DFT results

At the r2SCAN+rVV10 level, KPdScCl6 [P312] shows a unit cell volume of 245.5 Å³, a number of atoms in the cell of 9 and a volume per atom of 27.28 Å³.
At the GGA-PBEsol level, Fe3CoNi3 [Imm2] shows a unit cell volume (Z = 2) of 150.5 Å³.
At the HSE level, Ag2Na2Br3I [P4/mmm, #123] shows a unit cell volume of 217.7 Å³ and a number of atoms in the cell of 8.
At the r²SCAN level, TiZr2In [P4/mmm, #123] shows a unit cell volume of 85.53 Å³ and a number of atoms in the cell of 4.